Calculated properties

Within r²SCAN, Cu$_{3}$NiAs$_{2}$ in P4mm, tetragonal is found to have a volume of the unit cell (6 atoms) of 80.64 Å³. Within PBE, V$_{2}$Nb$_{2}$BaO$_{11}$ in R-3m, rhombohedral is found to have a volume of the unit cell (hexagonal axes) of 776.9 Å³ and a number of atoms in the cell of 48. Within r2SCAN+U, MoNi$_{2}$O$_{5}$ in P-1, triclinic is found to have a volume of the unit cell (Z = 2) of 167.5 Å³. Within PBEsol, Sn$_{3}$Sb in I-42d, tetragonal is found to have a volume of the unit cell of 436.4 Å³ and a number of atoms in the cell of 16. Within PET-OMat-S (machine-learned potential), Ni$_{4}$ZrHf$_{2}$Ge$_{2}$Si$_{2}$ in Imm2, orthorhombic is found to have a volume of the unit cell of 320.8 Å³ and a number of formula units Z of 2. Within r²SCAN, InRhTa$_{4}$ in I422, tetragonal is found to have a volume of the unit cell (12 atoms) of 217.2 Å³. Ir$_{2}$ZnS$_{5}$ in P2$_{1}$/m, monoclinic was studied in r2SCAN+rVV10, where its volume of the unit cell (Z = 2) equals 289.8 Å³. Within PBEsol, Hg$_{3}$Mg$_{3}$S$_{4}$Se$_{2}$ in P4mm, tetragonal is found to have a volume of the unit cell (Z = 1) of 239.7 Å³. Within r2SCAN+D4, S$_{4}$N$_{2}$F$_{4}$ in P-1, triclinic is found to have a volume of the unit cell (Z = 1) of 169.4 Å³ and a volume per atom of 16.94 Å³. gadolinium aluminum garnet (GAG) was studied in PET-OMat-S (machine-learned potential), where its volume of the unit cell equals 1818 Å³ and its number of formula units Z equals 8. Within PET-OMat-S (machine-learned potential), Ga2AlPAs2 in Imm2 is found to have a volume of the unit cell of 272.5 Å³ and a number of formula units Z of 2. tin in P6$_{3}$/mmc, hexagonal was studied in GFN1-xTB (tight binding), where its volume of the unit cell (8 atoms) equals 275.7 Å³. Al$_{2}$ZnAs$_{4}$ in P2$_{1}$, monoclinic was studied in r²SCAN, where its volume of the unit cell (28 atoms) equals 649.3 Å³. ZrC in R3m was studied in PBEsol, where its volume of the unit cell (hexagonal axes, Z = 21) equals 670.5 Å³. Sn$_{2}$NiSr in Cmcm, orthorhombic was studied in r²SCAN, where its volume of the unit cell (16 atoms) equals 389.6 Å³. Zn$_{2}$Au$_{6}$Li in P4$_{2}$/mnm, tetragonal was studied in r²SCAN, where its volume of the unit cell (18 atoms) equals 288.0 Å³. Within HSE12s, TaAg in P4/mmm is found to have a volume of the unit cell of 34.94 Å³ and a number of formula units Z of 1. Sc$_{2}$LaNO$_{2}$ in P-3m1, trigonal was studied in PBEsol, where its volume of the unit cell (Z = 1) equals 75.28 Å³ and its volume per atom equals 12.55 Å³. Within r²SCAN, Co$_{2}$Mn$_{3}$Ge$_{5}$ in P6/mmm, hexagonal is found to have a volume of the unit cell of 434.4 Å³ and a number of formula units Z of 3. CH$_{8}$N$_{4}$O$_{4}$Te in P-1, triclinic was studied in r2SCAN+D3(BJ), where its volume of the unit cell equals 332.3 Å³ and its number of formula units Z equals 2. Within PBEsol, Cu$_{2}$YGe$_{2}$ in I4/mmm, tetragonal is found to have a volume of the unit cell of 163.1 Å³, a number of atoms in the cell of 10 and a volume per atom of 16.31 Å³. Ac$_{2}$ZnO$_{4}$ in I4/mmm, tetragonal was studied in SG4, where its volume of the unit cell equals 204.0 Å³, its number of formula units Z equals 2 and its volume per atom equals 14.57 Å³. Within PET-MAD-S 1.6 (machine-learned potential), BAlSbAs in P1 is found to have a volume of the unit cell (Z = 4) of 332.8 Å³. Within r²SCAN, CaSn$_{2}$O$_{6}$H$_{6}$ in R-3, rhombohedral is found to have a volume of the unit cell (hexagonal axes) of 601.6 Å³, a number of atoms in the cell of 45 and a volume per atom of 13.37 Å³.